Calculated properties

* CaAl$_{2}$Si$_{2}$O$_{7}$(OH)$_{2}$·H$_{2}$O (space group Pnma, #62): r2SCAN conduction-band effective mass 0.47 mₑ
* Sb$_{3}$AsS$_{6}$ (space group P2$_{1}$/m, #11): r2SCAN+rVV10 conduction-band effective mass 0.42 mₑ
* Rb$_{3}$H$_{2}$I (space group P-3m1, #164): r2SCAN+rVV10 conduction-band effective mass 0.53 mₑ
* breathing pyrochlore Cr$_{4}$GaLiO$_{8}$: r2SCAN+U conduction-band effective mass 1.20 mₑ
* WPaO$_{4}$ (space group I-4m2, #119): r2SCAN+U conduction-band effective mass 42.00 mₑ
* Ga$_{2}$Al$_{2}$GeSb$_{2}$Te (space group C2, #5): r2SCAN conduction-band effective mass 0.16 mₑ
* ordered Hg$_{0.5}$Zn$_{0.5}$S (space group Pnma, #62): r2SCAN+rVV10 conduction-band effective mass 0.20 mₑ
* PuNaRbBr$_{6}$ (space group P-31c, #163): r2SCAN+rVV10 conduction-band effective mass 38.00 mₑ
* InMnLaSe$_{3}$ (space group Cmcm, #63): r2SCAN+rVV10 conduction-band effective mass 4.30 mₑ
* MgCd2HgS4 (space group I-42m): rev-vdW-DF2 conduction-band effective mass 0.14 mₑ
* alpha-GaAgO$_{2}$ (space group R-3m, #166), uniaxially strained by +1.6% along [0001], zero transverse strain: HSE06 conduction-band effective mass 0.34 mₑ
* Sn$_{3}$Rb$_{2}$Cl$_{8}$ (space group C2/m, #12): r2SCAN+rVV10 conduction-band effective mass 0.88 mₑ
* ordered Cd$_{0.875}$Zn$_{0.125}$Te (space group F-43m, #216): r2SCAN+rVV10 conduction-band effective mass 0.10 mₑ
* As$_{2}$S$_{2}$Se (space group R-3m, #166), (0001) plane strained biaxially by -0.75%: HSE06+D3 conduction-band effective mass 0.19 mₑ
* RbHg2ScTe4 (space group I222), +1.5% shear strain between [010] and [100]: HLE16 conduction-band effective mass 1.17 mₑ
* CdKRbO$_{2}$ (space group I4mm, #107), (001) plane strained biaxially by +1.5%: LDA conduction-band effective mass 0.61 mₑ